DFT results

| compound | symmetry | functional | result |
|---|---|---|---|
| Hf3N2 | R3m | r2SCAN | unit cell volume (hexagonal axes, Z = 3) 208.5 Å³ |
| GaBi2InO6 | R3 | SevenNet-0 (machine-learned potential) | unit cell volume (hexagonal axes) 412.8 Å³; number of formula units Z 3; volume per atom 13.76 Å³ |
| Zn3Mg2O5 | R3m | LDA | unit cell volume (hexagonal axes) 347.3 Å³; number of formula units Z 3 |
| NiPt2PdGe2 | P3m1 | PET-OMat-S (machine-learned potential) | unit cell volume 92.08 Å³; number of atoms in the cell 6 |
| MnRbC3N3 | Fm-3m | PBEsol | unit cell volume (Z = 8) 981.7 Å³; volume per atom 15.34 Å³ |
| RuSi2 | I4/mcm | PET-OMat-S (machine-learned potential) | unit cell volume 169.8 Å³; number of atoms in the cell 12 |
| In5AlN6 | R3 | GFN1-xTB (tight binding) | unit cell volume (hexagonal axes) 594.1 Å³; number of atoms in the cell 36; volume per atom 16.50 Å³ |
| ordered PbHf0.5Ti0.5O3 | P4mm | SevenNet-0 (machine-learned potential) | unit cell volume (10 atoms) 138.8 Å³ |